Calculated properties

| Compound | Space group | System | Theory | Remark | Result |
|---|---|---|---|---|---|
| GeNb2O6 | Cc | - | DFT-r2SCAN | - | constant-volume heat capacity at 50 K 23.4 J/(mol K); constant-volume heat capacity at 100 K 71.1 J/(mol K); constant-volume heat capacity at 200 K 138.6 J/(mol K); constant-volume heat capacity at 298 K 172.8 J/(mol K); constant-volume heat capacity at 600 K 207.9 J/(mol K); constant-volume heat capacity at 1000 K 217.8 J/(mol K) |
| Ir3Mo | P63/mmc | - | DFT-r2SCAN | - | constant-volume heat capacity at 50 K 23.6 J/(mol K); constant-volume heat capacity at 100 K 63.6 J/(mol K); constant-volume heat capacity at 200 K 88.4 J/(mol K); constant-volume heat capacity at 298 K 94.4 J/(mol K); constant-volume heat capacity at 600 K 98.4 J/(mol K); constant-volume heat capacity at 1000 K 99.2 J/(mol K) |
| GeMn4SiV2 | P4/mmm | P4/mmm order with 33% unlike pairs | PBEsol+DMFT | - | γ_el 20.296 mJ/(mol K²) |
| HfO8SiSn2 | Cmm2 | - | PET-OMAD-S (machine-learned potential) | - | lowest q = 0 optical phonon frequency ν_opt (minus sign if imaginary) 97.34 cm-1; directionally averaged linear coefficient of thermal expansion (CTE) at 300 K 4.085 ppm/K; mean Gruneisen parameter ⟨γ⟩ (300 K) 0.952; C_P(T = 300 K) 218.9 J/(mol K); S_298.15 202.2 J/(mol K) |
| AlGaN2 | P3m1 | - | PET-OMAD-S (machine-learned potential) | - | lowest q = 0 optical phonon frequency ν_opt (minus sign if imaginary) 173.3 cm-1; directionally averaged linear coefficient of thermal expansion (CTE) at 300 K 3.216 ppm/K; linear thermal expansion coefficient perpendicular to the c axis at 300 K 2.534 ppm/K; α_c at 300 K 4.581 ppm/K; mean Gruneisen parameter ⟨γ⟩ (300 K) 0.722; C_P(T = 300 K) 67.00 J/(mol K) |
| Zr4Co | I4/m | - | DFT-r2SCAN | - | E_hull 50 meV per atom; cohesive energy per atom 5.57 eV/atom; N(E_F) 1.00 per eV per atom; bare Sommerfeld coefficient 11.80 mJ/(mol K²); mass per unit volume 6.85 g/cc |
| C2MgSnTi4 | P-6m2 | - | DFT-r2SCAN | - | E_hull 35 meV per atom; cohesive energy per atom 5.54 eV/atom; N(E_F) 0.35 per eV per atom; bare Sommerfeld coefficient 6.64 mJ/(mol K²); mass per unit volume 4.90 g/cc; formation enthalpy with spin-orbit coupling -0.671 eV/atom |
| amorphous (HfO2)0.645(Sc2O3)0.093(ZrO2)0.164(SiO2)0.098 | - | - | r2SCAN+rVV10 | a learned potential made the glass | S_vib at T = 300 K 2.30 k_B per atom; zero point energy E_ZP 71.1 meV per atom |
| Ca3CuPd3 | Cmcm | - | DFT-r2SCAN | - | E_hull 11 meV per atom; cohesive energy per atom 3.80 eV/atom; N(E_F) 0.40 per eV per atom; bare Sommerfeld coefficient 6.51 mJ/(mol K²); mass per unit volume 5.55 g/cc |
| C2Hf4InS | P-6m2 | - | DFT-r2SCAN | - | E_hull 0.0 meV per atom; cohesive energy per atom 6.91 eV/atom; N(E_F) 0.18 per eV per atom; bare Sommerfeld coefficient 3.28 mJ/(mol K²); mass per unit volume 11.32 g/cc; formation enthalpy with spin-orbit coupling -1.159 eV/atom |
| CuNiZnZr | F-43m | - | DFT-r2SCAN | - | E_hull 49 meV per atom; cohesive energy per atom 4.22 eV/atom; N(E_F) 0.76 per eV per atom; bare Sommerfeld coefficient 7.20 mJ/(mol K²); mass per unit volume 8.12 g/cc |
| ZrCoGa5 | P4/mmm | - | PBEsol+DMFT | - | γ_el 6.797 mJ/(mol K²) |